orthorhombic Ba3Ag2Sn9 (space group Immm)
functional: r²SCAN
conventional cell volume: 846.4 Å³
number of atoms in the cell: 28

MoSi2C3 (space group P3m1)
functional: PET-MAD-S 1.6 (machine-learned potential)
unit-cell volume (12 atoms): 133.6 Å³

orthorhombic Ta2NbAl9 (space group Fmmm)
functional: PET-OMat-S (machine-learned potential)
volume of the conventional unit cell (Z = 4): 768.4 Å³

tetragonal Ca2SeF2 (space group I4/mmm)
functional: PBEsol+D4+SOC
conventional cell volume: 168.8 Å³
number of atoms in the cell: 10

orthorhombic AgCu2 (space group Cmcm)
functional: EAM (force field)
conventional cell volume (Z = 4): 168.3 Å³
volume per atom: 14.02 Å³

monoclinic Lu6Th2V5Re3B32 (space group Pm)
functional: r²SCAN
cell volume: 486.7 Å³
number of formula units Z: 1
volume per atom: 10.14 Å³

AlIn3PAs3 (space group Pm)
functional: PET-OMAD-S (machine-learned potential)
cell volume: 208.4 Å³
number of formula units Z: 1
volume per atom: 26.05 Å³

tetragonal Ta5Ga2N (space group I4/mmm)
functional: r²SCAN
cell volume V: 250.4 Å³
number of atoms in the cell: 16

orthorhombic CePtSi2 (space group Cmcm)
functional: r²SCAN
volume of the conventional unit cell (16 atoms): 304.6 Å³

triclinic OsP3O9 (space group P-1)
functional: r²SCAN
unit-cell volume (26 atoms): 366.1 Å³

rhombohedral Mg3Zn3Se5O (space group R32)
functional: PBEsol+D3
unit cell volume (hexagonal axes, Z = 3): 763.4 Å³
volume per atom: 21.21 Å³

monoclinic Ru3Cu7 (space group Cm)
functional: GGA-PBEsol
unit cell volume (Z = 2): 242.6 Å³
volume per atom: 12.13 Å³

wurtzite cadmium oxide
functional: rSCAN
conventional cell volume (Z = 2): 65.58 Å³

cubic LiPd2Sn (space group Fm-3m)
functional: BEEF-vdW
unit-cell volume: 261.5 Å³
number of atoms in the cell: 16
volume per atom: 16.35 Å³

triclinic C11H15AgCl2N2O2 (space group P1)
functional: rVV10
remark: doubtful: the cell isn't fully relaxed
volume of the conventional unit cell: 326.9 Å³
number of atoms in the cell: 33
volume per atom: 9.906 Å³

trigonal Cd2Hg2SSe3 (space group P3m1)
functional: MACE-MPA-0 (machine-learned potential)
volume of the unit cell: 237.1 Å³
number of formula units Z: 1
volume per atom: 29.64 Å³

AgBi5Nb4O18 (space group Cm)
functional: r2SCAN+D4
unit cell volume: 752.6 Å³
number of atoms in the cell: 56
volume per atom: 13.44 Å³

rhombohedral indium monoselenide
functional: B3LYP
remark: it relaxed far from the starting structure
cell volume (hexagonal axes, Z = 6): 582.6 Å³

TiV2Co (space group Immm)
functional: r²SCAN
cell volume V (8 atoms): 106.1 Å³

HfNb2MoS8 (space group Imm2)
functional: r2SCAN+D3(BJ)
volume of the unit cell: 470.5 Å³
number of atoms in the cell: 24
volume per atom: 19.60 Å³

orthorhombic barium peroxide (BaO2) (space group Cmcm)
functional: GGA-PBEsol
volume of the unit cell (12 atoms): 237.1 Å³

In2TeS (space group Pmn21)
functional: PET-OMat-S (machine-learned potential)
volume of the unit cell: 249.1 Å³
number of formula units Z: 2

Bi4O4Se3 (space group Cm)
functional: r2SCAN+rVV10
volume of the unit cell: 428.6 Å³
number of formula units Z: 2

orthorhombic BaSiN2 (space group Cmce)
functional: r2SCAN+rVV10
unit-cell volume (Z = 8): 481.9 Å³